{"compound": "LaCuO₃", "space_group": "R3̄c", "system": "Gd at the La position, 1/8 substitution", "method": "HSE06", "remark": "doubtful: it includes the strain energy of another functional's geometry", "energy of substitution [eV]": -1.55}
{"compound": "Y₆Zn₅Sn", "space_group": "C2/m", "system": "Ni at the Zn position (site 2 of 3), 1/10 substitution", "method": "r2SCAN", "energy of substitution [eV]": 0.24}
{"compound": "SnS2", "space_group": "C2/m", "system": "P substituting for S, 1 in 24", "method": "PET-OMat-S+D3(BJ) (machine-learned potential)", "energy of substitution [eV]": 1.89}
{"compound": "half-Heusler TiPtGe", "space_group": "F-43m", "system": "Mg substituting for Ge, 1 in 8", "method": "r²SCAN+rVV10", "energy of substitution [eV]": 1.90}